DFT results

r2SCAN meta-GGA run on AsCdCuK₂Rb₂Sn (Pmma) finished: average volume per atom = 35 Å3/atom
HSE06 hybrid DFT run on Al₁₀Ba₃GeO₂₀ (C2/m) finished: calculated smallest direct gap = 6.38 eV, calculated E_gap with SO coupling = 6.27 eV
MACE-MPA-0 (machine-learned potential) run on Ga₂Pu (P6/mmm) finished: lowest zone-centre optic mode frequency (negative when imaginary) = 69.34 1/cm
r2SCAN meta-GGA run on Li3Sc5O8 (R-3m), (01-12) surface finished: γ_surf = 1.0 J/m2